Task: estimate the DFT-PBEsol result for tetragonal CdGeN₂(110) surface in I-42d (8.6 Å thick film).
Answer: CBM depth below vacuum 4.76 eV

Q: What does r2SCAN+SOC give for tetragonal Ga₆NiSr in P4/mmm (at the lattice parameters of CaNiGa₆)?
A: The density of states N(E) averaged over approximately EF ± 0.2 eV is 0.241 states/eV per atom.